DFT results

Calculations on Y3In in P6_3/mmc, #194 with r²SCAN yield a nearest neighbours (Y–Y) of 3.36 Å and a nearest neighbours (Y–In) of 3.42 Å.